First-principles data

We ran PET-OMat-S (machine-learned potential) on HfZrTi2Pd4Cu4Ga4 (space group I-42m) and found that its unit cell volume is 487.1 Å³, its number of formula units Z is 2 and its volume per atom is 15.22 Å³.
We ran r2SCAN+rVV10 on UO2(H2PO2)2·H2O (space group P2_1/c, no. 14) and found that its unit cell volume is 750.1 Å³ and its number of atoms in the cell is 64.
When B1 Co1 Rh2 Sc1 (space group P4/mmm, no. 123) is calculated with r2SCAN, the unit cell volume (Z = 1) is 65.56 Å³.
We ran r2SCANh on Au1 Bi4 In1 O28 Sn6 Y4 (space group P1, no. 1) and found that its unit cell volume (44 atoms) is 580.4 Å³ and its volume per atom is 13.19 Å³.
When BiTaO4 (space group I41/amd) is calculated with PW91, the unit cell volume (Z = 4) is 389.2 Å³.
When Ba5 Bi1 Ga1 O2 Sr1 (space group Pmm2, no. 25) is calculated with r2SCAN, the unit cell volume is 314.9 Å³ and the number of formula units Z is 1.
We ran PBEsol on ordered LiI0.25Cl0.25Br0.5 (space group I-4, no. 82) and found that its unit cell volume (16 atoms) is 399.5 Å³ and its volume per atom is 24.97 Å³.
We ran PBE on Ga5N2P2As (space group R3m) and found that its unit cell volume (hexagonal axes, 30 atoms) is 529.7 Å³.